Simulation summary

We ran r2SCAN+rVV10 on ordered AgI₀.₅Cl₀.₅ (P3m1) and found that its m*_DOS,e is 0.27 mₑ, its electron effective mass in the lightest direction is 0.25 mₑ, its largest principal value of the conduction-band effective mass tensor is 0.29 mₑ, its vertical energy gap from the conduction band edge to the next band up is 2.20 eV, its hole DOS mass is 2.17 mₑ and its hole effective mass in the lightest direction is 0.80 mₑ.